Simulation summary

At the r²SCAN level, K3NaRu2O8 in #15 shows an EFG tensor eigenvalue V_zz for Na of -0.49 ×10²¹ V/m², a Na-site field-gradient asymmetry parameter of 0.58, a magnitude of the Na quadrupole coupling constant of 1.24 MHz, a highest ν_NQR(Na) of 0.655 MHz, an EFG tensor eigenvalue V_zz for Ru of 2.26 ×10²¹ V/m² and a Ru-site field-gradient asymmetry parameter of 0.86. At the r²SCAN level, Cs4Pd(PO4)2 in P-1 shows an EFG tensor eigenvalue V_zz for P of 4.09 ×10²¹ V/m² and a P-site field-gradient asymmetry parameter of 0.80. At the r²SCAN level, La2Pt3Ga5 in #72 shows an EFG tensor eigenvalue V_zz for La of 2.22 ×10²¹ V/m², a magnitude of the La quadrupole coupling constant of 11.1 MHz and a highest ν_NQR(La) of 2.33 MHz. At the r²SCAN level, KBaCoH6 in #216 shows an EFG tensor eigenvalue V_zz for K of 0.00 ×10²¹ V/m², an EFG tensor eigenvalue V_zz for Ba of 0.00 ×10²¹ V/m², an EFG tensor eigenvalue V_zz for Co of 0.00 ×10²¹ V/m², an EFG tensor eigenvalue V_zz for H of 0.98 ×10²¹ V/m², a H-site field-gradient asymmetry parameter of 0.14 and a magnitude of the H quadrupole coupling constant of 0.068 MHz.